- wurtzite BeO (space group P63mc), V on Be's site: r²SCAN with HSE06 band edges ZPL energy for hole capture by the 0 charge state 5.39 eV, Franck-Condon shift d_FC for capture of a hole by a center of charge 0 1.22 eV, average phonon energy ⟨ħω⟩ for hole trapping at a defect of charge 0 101 meV, Huang–Rhys factor (lower bound) for hole capture in the 0 charge state 12.0, classical barrier height E_b for nonradiative h⁺ capture at q = 0 3.56 eV, emission maximum assuming radiative hole capture by a center of charge 0 4.17 eV
- tetragonal Ta₂Cr (space group I4/mmm, No. 139), +1% uniaxial strain along [110]: SCAN mean atomic volume 15.6 A^3/atom
- hexagonal ZrNiCuAl (space group P-6m2, No. 187): HSE06 hybrid DFT ΔE_f -0.50 eV/atom
- cubic K₂LiZnF₆ (space group Fm-3m, No. 225): r2SCAN meta-GGA average QTAIM atomic volume of K 17.0 Å³, average QTAIM atomic volume of Li 3.0 Å³, average QTAIM atomic volume of Zn 7.3 Å³, average QTAIM atomic volume of F 13.5 Å³
- hexagonal TiBiS₂ (space group P-6m2, No. 187), on the lattice of TiBiSe2: LDA (VWN) total magnetic moment per atom 0.15 Bohr magnetons per atom
- tetragonal Ti₂NbAuN (space group P4/mmm, No. 123): r2SCAN meta-GGA titanium electric field gradient (V_zz) -6.89 ×10²¹ V/m², (V_xx − V_yy)/V_zz at the Ti site 0.47, absolute value of eQV_zz/h at the titanium nucleus 41.1 MHz, highest Ti NQR frequency 8.61 MHz, niobium electric field gradient (V_zz) -13.6 ×10²¹ V/m², (V_xx − V_yy)/V_zz at the Nb site 0.00
- monoclinic Ge₇Si₉ (space group Pm, No. 6), substitutional Ga on the Ge site, site 1a at 0.63 0 0.63: HSE06 hybrid DFT (0/-1) level relative to the valence band maximum 0.02 eV, (0/-1) level's depth below the conduction band minimum 0.97 eV
- monoclinic K₂TlAs (space group P2₁/m, No. 11): r²SCAN+rVV10 valence-band hole effective mass at an angle of 17° to a 0.43 m_e, m_h* along b 1.5 m_e, m* of holes at 17° from the normal to (001) 6.2 m_e